First-principles data

Co1 Mn4 O8 (R-3m, rhombohedral) by r²SCAN+U -> linear pressure coefficient of Eg -64.8 meV/GPa, theoretical band gap volume deformation potential 6.57 eV, log-log slope of magnetic moment versus volume 0.26, bulk modulus B 101 GPa